Computed values

Q: What does GGA-PBE give for tetragonal Ru2Ge3 in I4/mmm?
A: The formation enthalpy is 0.0 eV atom⁻¹.

Task: estimate the r²SCAN result for cubic Laves phase lanthanum dialuminide in Fd-3m.
Answer: formation enthalpy -0.5 eV atom⁻¹
When it is measured, the formation enthalpy is -150.62 kJ/mol (298 K).

Q: What does r²SCAN+rVV10 give for trigonal Zr2Pb3N2S2 in P3m1?
A: The formation enthalpy is -1.1 eV atom⁻¹.

Q: What does r²SCAN give for orthorhombic SnCu2Cs2S4 in Ibam?
A: The formation enthalpy is -0.8 eV atom⁻¹.

Q: What does DFT-LDA give for rhombohedral WO3 (tungstia) in R3c?
A: The formation enthalpy is -2.5 eV atom⁻¹.
Measurements on WO3 (yellow, P21/c) find a formation enthalpy of -200.8 kcal/mol (298 K).

Task: estimate the r²SCAN+rVV10 result for rock-salt CdTe in Fm-3m.
Answer: formation enthalpy -0.4 eV atom⁻¹
Measurements on CdTe (zincblende, F-43m) find a formation enthalpy of -22.1 kcal/mol.

Q: What does r²SCAN give for monoclinic NaN3 (sodium azide) in Cm?
A: The formation enthalpy is -0.1 eV atom⁻¹.
In the lab, NaN3 (R-3m) shows a formation enthalpy of 21.25 kJ/mol, or 0.05506 eV/atom (298 K).

Q: What does r²SCAN give for tetragonal Hg3CuMg5 in I4mm?
A: The formation enthalpy is -0.2 eV atom⁻¹.

Task: estimate the r²SCAN result for SrPtGa3 in Cmcm.
Answer: formation enthalpy -0.8 eV atom⁻¹

Q: What does r²SCAN give for tetragonal ScCaSi in I4/mmm?
A: The formation enthalpy is -0.6 eV atom⁻¹.

Q: What does r²SCAN give for orthorhombic Pd4Rh5Ti2Mg in Pmm2?
A: The formation enthalpy is -0.6 eV atom⁻¹.

Q: What does r²SCAN give for tetragonal LiGaH4 (lithium tetrahydrogallate) in I-4?
A: The formation enthalpy is -0.1 eV atom⁻¹.

Q: What does r²SCAN give for orthorhombic Mg3BN3 (magnesium boronitride) in Cmcm?
A: The formation enthalpy is -0.9 eV atom⁻¹.

Q: What does GGA-PBEsol give for cubic Mo2TiNb in Fm-3m?
A: The formation enthalpy is -0.1 eV atom⁻¹.

Q: What does r²SCAN give for orthorhombic LuLaTeSe2 in Cmcm?
A: The formation enthalpy is -2.0 eV atom⁻¹.

Q: What does r²SCAN+U give for LiSrNiF6 in Pmmm?
A: The formation enthalpy is -2.9 eV atom⁻¹.